{"compound": "La₂HfN₂S₂", "space_group": "I4/mmm, #139", "system": "mobile holes (h⁺)", "method": "r2SCAN + spin-orbit coupling", "remark": "The undoped crystal's own electrons and holes change the coefficient by 10 μV/K or more up to 10¹⁸ per cm³ at 900 K, and the second set's often at heavier doping and lower temperature too. Those values hang on the gap, and on giving electrons and holes the same relaxation time. r2SCAN usually makes a gap too narrow. HSE06 gives these bands a gap of 1.62 eV", "max. power factor/τ (Seebeck magnitude ≥ 100 μV/K, T = 900 K) [×10¹⁰ W/(m K² s)]": 23}
{"compound": "ZrNiPtIn", "space_group": "F-43m, #216", "method": "r2SCAN", "cell volume per atom [Å3/atom]": 16.9}
{"compound": "HoPtGe", "space_group": "Pnma", "method": "r2SCAN", "r2SCAN plasma frequency [eV]": 4.15, "ρ(300 K) for 8 nm × 8 nm wire from r2SCAN [uOhm cm]": 37.2, "phonon contribution to the resistivity at 77 K (Ziman formula, r2SCAN meta-GGA) [uOhm cm]": 6.83, "Drude momentum relaxation time at room temperature calculated with r²SCAN [fs]": 8.3, "temperature coefficient of the phonon-limited resistivity at room temperature [% per K]": 0.347, "maximum-to-minimum directional resistivity ratio from the r²SCAN functional": 1.99}
{"compound": "ErPtSb", "space_group": "F-43m, #216", "method": "r2SCAN", "remark": "signs depend on the cell's orientation", "piezoelectric charge coefficient d14 [pC/N]": 6.1}
{"compound": "Na₃Co₅O₁₀", "space_group": "Cm, #8", "method": "r2SCAN+U", "energy above hull (E_hull) [meV per atom]": 18, "mass per unit volume [g/cm^3]": 4.65}
{"compound": "Ca₃In₂O₆", "space_group": "Pmc2₁, #26", "method": "r2SCAN", "energy above hull (E_hull) [meV per atom]": 30, "E_coh [eV/atom]": 5.14, "mass per unit volume [g/cm^3]": 5.08}
{"compound": "wurtzite gallium arsenide", "method": "HSE06 + spin-orbit coupling", "intrinsic S at T = 600 K (DOS scattering model) [uV/K]": -995, "intrinsic S at T = 900 K (DOS scattering model) [uV/K]": -662}
{"compound": "MgZr₃N", "space_group": "Pmmm, #47", "system": "neutral Zr on the Mg site, 30-atom cell, from the pure elements", "method": "r2SCAN", "defect formation energy [eV]": 0.51}
{"compound": "PbPdIrO₆", "space_group": "P-31c, #163", "method": "r2SCAN + spin-orbit coupling", "orbital moment μL of Pd for spins parallel to the c axis [μ_B]": 0.003, "Pd orbital magnetic moment (spin quantization axis along [1 −1 0]) [μ_B]": 0.006}
{"compound": "GaAlH₄SeSBrCl₅", "space_group": "P1, #1", "method": "r2SCAN+rVV10", "cell volume per atom [Å3/atom]": 21.6}
{"compound": "orthorhombic Ag₂BaSnSe₄(010)/orthorhombic Ag₅SbS₄(110)", "method": "r2SCAN+rVV10", "ideal work of separation (W_sep) [J/m2]": 0.88, "closest atomic contact across the interface [angstrom]": 2.64, "interface dipole [eV]": -0.25}
{"compound": "LaPd₃Zn₂", "space_group": "P6/mmm, #191", "method": "r2SCAN", "hyperbolic bandwidth [eV]": 0.00, "average interband dielectric loss factor ε″ over the 800–2500 nm band": 37}